| Crystal | Space group | Case | Method | Remark | Result |
|---|---|---|---|---|---|
| amorphous ZrO2 | - | H on O's site, mean over sites, Fermi level at the valence band's top, against H2 molecules and O2 molecules | HSE06 | this method failed its lab check; a learned potential made the glass; the carrier often lies away from the defect | formation energy of the defect with charge -1 9.88 eV |
| YbPdTl | P6̄2m | - | r²SCAN | - | thallium electric field gradient (V_zz) 6.95 ×10²¹ V/m²; EFG asymmetry parameter η at the Tl site 0.55 |